Simulation summary

orthorhombic LaInO3 in Pnma / LAK / calculated VBM–CBM gap: 3.62 eV
CaWO4 (calcium wolframate) in I41/amd, No. 141, (110) surface, terminated by 2 O, with CaW beneath / r2SCAN / perpendicular relaxation of the outermost oxygen atoms away from the slab's central plane: 0.02 Å
Cu3PO4 (cuprous phosphate) in P-3m1, No. 164, (0001) surface, terminated by 3 O, with 3 Cu beneath / r2SCAN / perpendicular relaxation of the outermost oxygen atoms away from the slab's central plane: 0.00 Å
Al4Ti8C3O in P-3m1, No. 164 / Boltzmann equation in r²SCAN (remark: without scattering by electrons; metallic, and in good metals electrons carry most of the heat; the lattice part leaves out scattering by electrons, so may be too high) / κL anisotropy (max/min) at 300 K from the r²SCAN phonon BTE: 2.80 / κ_lat along the lowest-conductivity axis (T = 300 K, BTE, r²SCAN): 9.78 W/m·K / directionally averaged lattice thermal conductivity κL at 300 K from the r2SCAN phonon BTE: 21.49 W/m·K / average lattice thermal conductivity at 300 K for a grain size of 20 nm (r2SCAN): 7.85 W/m·K